Calculated properties

When P vacancy in Cd2Sn2AsP3 (C2) (site 4c at 0.25 0.26 0.74) is calculated with r2SCAN+rVV10 with HSE06 band edges (remark: further charges may be stable), the number of unpaired electrons (q = +1) is 0.00, the number of unpaired electrons (q = 0) is 1 and the number of unpaired electrons (q = -1) is 0.00. When F on O's site in K5AgO2S (P4/mmm) is calculated with r2SCAN+rVV10 with HSE06 band edges, the number of unpaired electrons (q = +1) is 0.00, the number of unpaired electrons (q = 0) is 1 and the number of unpaired electrons (q = -1) is 0.00. We ran r2SCAN+rVV10 with HSE06 band edges on the Zn_i defect in monoclinic HgZn2Te3 (Cc) (remark: further charges may be stable) and found that its number of unpaired electrons (q = +2) is 0.00, its number of unpaired electrons (q = +1) is 1 and its number of unpaired electrons (q = 0) is 0.00. We ran r2SCAN with HSE06 band edges on the N_S defect in wurtz-stannite Cu2CdSnS4 (site 4b at 0.26 0.15 0.36) and found that its number of unpaired electrons (q = 0) is 1 and its number of unpaired electrons (q = -1) is 0.00. We ran r2SCAN with HSE06 band edges on N on O's site in α-GaPO4 (P3121) (site 6c at 0.13 0.73 0.8) and found that its number of unpaired electrons (q = +1) is 2, its number of unpaired electrons (q = 0) is 1 and its number of unpaired electrons (q = -1) is 0.00. We ran r2SCAN+rVV10 with HSE06 band edges on the V_I defect in tetragonal Rb2K2OI2 (I4/mmm) and found that its number of unpaired electrons (q = +1) is 0.00, its number of unpaired electrons (q = 0) is 1 and its number of unpaired electrons (q = -1) is 0.00. When the N_O defect in orthorhombic Mg2GeO4 (Imma) (site 8i at 0.22 0.25 0.0) is calculated with r2SCAN with HSE06 band edges (remark: further charges may be stable), the number of unpaired electrons (q = 0) is 1 and the number of unpaired electrons (q = -1) is 0.00. When the Ca_Cs defect in orthorhombic CsOH·2H2O (Pca21) (site 4a at 0.15 0.4 0.39) is calculated with r2SCAN with HSE06 band edges (remark: further charges may be stable), the number of unpaired electrons (q = +1) is 0.00 and the number of unpaired electrons (q = 0) is 1. When the Vac_V defect in tetragonal scheelite BiVO4 (I41/a) is calculated with r2SCAN with HSE06 band edges, the number of unpaired electrons (q = +3) is 0.00, the number of unpaired electrons (q = +2) is 1, the number of unpaired electrons (q = -1) is 2 and the number of unpaired electrons (q = -5) is 0.00. When the Sb_Se defect in příbramite (CuSbSe2) (site 4c at 0.12 0.25 0.32) is calculated with r2SCAN+rVV10 with HSE06 band edges, the number of unpaired electrons (q = 0) is 1 and the number of unpaired electrons (q = -1) is 0.00. We ran r2SCAN+rVV10 with HSE06 band edges on the Ni_Cu defect in stannite Cu2CdGeTe4 (remark: further charges may be stable) and found that its number of unpaired electrons (q = 0) is 1. We ran r2SCAN with HSE06 band edges on N vacancy in InGa3N4 (P-43m) and found that its number of unpaired electrons (q = +3) is 0.00, its number of unpaired electrons (q = +2) is 1 and its number of unpaired electrons (q = +1) is 0.00. We ran r2SCAN with HSE06 band edges on Y on Ba's site in BaLa2ZnO5 (I4/mcm) (remark: further charges may be stable) and found that its number of unpaired electrons (q = +1) is 0.00 and its number of unpaired electrons (q = 0) is 1. When the Sr_Ta defect in cubic Sr2CoTaO6 (Fm-3m) is calculated with r2SCAN with HSE06 band edges (remark: further charges may be stable), the number of unpaired electrons (q = 0) is 1, the number of unpaired electrons (q = -1) is 2, the number of unpaired electrons (q = -2) is 1 and the number of unpaired electrons (q = -3) is 0.00. We ran r2SCAN with HSE06 band edges on interstitial Y in scheelite-type YVO4 (I41/a) (remark: further charges may be stable) and found that its number of unpaired electrons (q = +3) is 0.00, its number of unpaired electrons (q = +2) is 1 and its number of unpaired electrons (q = 0) is 1. We ran r2SCAN+rVV10 with HSE06 band edges on the Sb_Se defect in monoclinic RbBSe3 (P21/c) (site 4e at 0.44 0.68 0.68) and found that its number of unpaired electrons (q = +1) is 0.00, its number of unpaired electrons (q = 0) is 1 and its number of unpaired electrons (q = -1) is 0.00.